β-SnS (Cmcm), Sn 3d5/2 core level | DFT-HSE06 | binding energy EB (E_VBM = 0) 483.13 eV
Sc2Ni2Zn3 (C2/m) | DFT-r2SCAN | g(EF) 0.52 per eV per atom
WTa₃Te₂S₆ (Imm2, no. 44) | r²SCAN+rVV10 | interband contribution to ε2 at 0.5 eV 13 | interband contribution to ε2 at 0.75 eV 8.6 | interband contribution to ε2 at 1 eV 9.1 | interband contribution to ε2 at 1.25 eV 7.5 | interband contribution to ε2 at 1.5 eV 3.2 | interband contribution to ε2 at 2 eV 3.5
Pb₆O₁₀BN (Pmmn, no. 59) | r²SCAN+rVV10 | mean Bader charge on lead atoms 1.32 e | mean Bader charge on boron atoms 2.40 e | mean Bader charge on nitrogen atoms 0.86 e | mean Bader charge on oxygen atoms -1.12 e
AlGaAu₂La (P4/nmm, no. 129) | DFT-r2SCAN | volume per atom 20.8 A^3/atom
In₅Ag₁₂Sr₂ (R3̄m, no. 166) | DFT-r2SCAN | Sr 4d contribution to N(EF) in states per eV per Sr atom 0.58 | Ag 4d contribution to N(EF) in states per eV per Ag atom 0.041 | In 5s contribution to N(EF) in states per eV per In atom 0.082 | In 5p contribution to N(EF) in states per eV per In atom 0.37
Be₂RaN₂ (I4/mcm, no. 140) | DFT-r2SCAN | volume per atom 14.2 A^3/atom
BiLa₄As₃ (Pmmm, no. 47) | DFT-HSE06 | computed electronic band gap Eg with SOC included 0.00 eV
Y₆As₅Se (C2/m, no. 12) | DFT-r2SCAN | elastic stiffness constant C44 71.0 GPa | elastic stiffness constant C55 70.3 GPa | elastic stiffness constant C66 57.8 GPa | elastic stiffness constant C15 -17.5 GPa | elastic stiffness constant C25 18.5 GPa | elastic stiffness constant C35 0.5 GPa
iridium trifluoride (R3̄c, no. 167), fluorine vacancy, Δμ at the growth limit of lowest defect ΔHf | r²SCAN with HSE06 band edges (remark: further charges may be stable) | formation energy (EF = Eg/2) 1.91 eV
rhombohedral aluminium carbide, +1.5% biaxial (112̄0) strain at constant perpendicular cell length | DFT-r2SCAN | E_strained − E_unstrained 6.544 meV atom⁻¹ | avg. in-plane stress (+ = tension) 5.991 GPa
AgIrY₄ (F4̄3m, no. 216) | DFT-r2SCAN | number of 4d electrons per yttrium atom in filled states 2.1 | Y 4d-band center vs. EF (occupied states) -1.59 eV | number of 5d electrons per iridium atom in filled states 8.1 | Ir 5d-band center vs. EF (occupied states) -2.77 eV | number of 4d electrons per silver atom in filled states 9.8 | Ag 4d-band center vs. EF (occupied states) -4.82 eV
Pt₁₂Ca₂Ge₇ (P3̄, no. 147) | DFT-r2SCAN | number of 5d electrons per platinum atom in filled states 9.0 | Pt 5d-band center vs. EF (occupied states) -3.79 eV | number of 4s electrons per germanium atom in filled states 1.5 | Ge 4s-band center vs. EF (occupied states) -9.80 eV | number of 4p electrons per germanium atom in filled states 2.9 | Ge 4p-band center vs. EF (occupied states) -4.70 eV
P-62m Pd2Ge(10-10) on P-1 HfZrO4(101) [baddeleyite (-101)] | r²SCAN+rVV10 with HSE06 band edges (remark: this method failed a lab check: a barrier's change between two metals on one substrate) | electron Schottky barrier 1.71 eV | hole Schottky barrier 3.66 eV
Han purple (I4/mmm, no. 139) | r²SCAN shifted to the HSE06 gap | long-wavelength refractive index 1.67 | electronic contribution to the dielectric constant 2.78 | real refractive index (589 nm) 1.69 | long-wavelength birefringence 0.042 | birefringence value (Δn) at λ = 589 nm 0.049 | Vd 48
niobium(IV) pyrophosphate (P2₁, no. 4) | DFT-r2SCAN | elastic stiffness constant C44 74.6 GPa | elastic stiffness constant C55 29.4 GPa | elastic stiffness constant C66 61.5 GPa | elastic stiffness constant C15 -26.9 GPa | elastic stiffness constant C25 -37.2 GPa | elastic stiffness constant C35 -23.7 GPa
SrBa₂B₆O₁₂ (R3̄c, no. 167) | DFT-r2SCAN | basal-plane hole effective mass 2.0 mₑ
Zn₂Mg₂S₃Te (P3m1, no. 156), at 4 GPa | PET-MAD-S 1.6 (machine-learned potential) | volume per atom 21.9 A^3/atom
RhNiYLa (Amm2, no. 38) | DFT-r2SCAN | formation enthalpy -0.55 eV/atom
Al₂GaZn (P4/mmm, no. 123) | DFT-r2SCAN | mean Bader charge on zinc atoms -0.37 e | mean Bader charge on gallium atoms -0.73 e | mean Bader charge on aluminum atoms 0.55 e
AuAgBaF₆ (C2, no. 5) | DFT-HSE06 | formation enthalpy -2.06 eV/atom
Ca5Se4S (Immm) | r²SCAN+rVV10 | elastic stiffness constant C44 30.8 GPa | elastic stiffness constant C55 53.3 GPa | elastic stiffness constant C66 30.9 GPa
Sc3IrCu2 (P-3m1) | DFT-r2SCAN | nearest-neighbour Sc–Cu distance 2.77 Å | nearest-neighbour Sc–Ir distance 2.77 Å
BaLi₂SiSe₄ (I4̄2m, no. 121) | r²SCAN+rVV10 shifted to the HSE06 gap | refractive index for 589 nm light polarised normal to the c axis 2.36 | real part of the refractive index for E ∥ c at 589 nm 2.34